First-principles data

Cd2B2O5 (space group No. 2), mobile electrons
functional: r2SCAN + SOC
peak thermoelectric power factor per relaxation time at room temperature: 2.8 ×10¹⁰ W/(m K² s)
peak thermoelectric power factor per relaxation time at 600 K: 7.6 ×10¹⁰ W/(m K² s)
peak thermoelectric power factor per relaxation time at 900 K: 14 ×10¹⁰ W/(m K² s)

Sr4P2Te (space group No. 227), mobile electrons
functional: HSE06 + SOC
peak thermoelectric power factor per relaxation time at room temperature: 2.5 ×10¹⁰ W/(m K² s)
peak thermoelectric power factor per relaxation time at 600 K: 6.5 ×10¹⁰ W/(m K² s)
peak thermoelectric power factor per relaxation time at 900 K: 11 ×10¹⁰ W/(m K² s)